Calculated properties

formula; symmetry; theory; result
Hf3C2P; #194; DFT-r2SCAN; "hafnium 5d density of states at the Fermi energy per eV per hafnium atom 0.32; carbon 2p density of states at the Fermi energy per eV per carbon atom 0.078; phosphorus 3p density of states at the Fermi energy per eV per phosphorus atom 0.15"
Y4PdIn; #216; DFT-r2SCAN; "yttrium 4d density of states at the Fermi energy per eV per yttrium atom 1.04; palladium 4d density of states at the Fermi energy per eV per palladium atom 0.12; indium 5s density of states at the Fermi energy per eV per indium atom 0.019; indium 5p density of states at the Fermi energy per eV per indium atom 0.39"